Simulation summary

Compound & Space group & System & Theory & Mean-field Néel temperature T_N from HSE06 energy mapping [K] & Weiss temperature θ from exchange constants fitted to HSE06 spin-configuration energies [K] & Magnon bandwidth W from a fit to HSE06 energies of magnetic configurations [meV] & Magnon velocity from HSE06 energy mapping [km s⁻¹] \\
\hline
Ca$_2$CoTeO$_6$ & No. 14 & transition: Néel & HSE06 fit to orders & 17 & -33 & 5 & 2.7 \\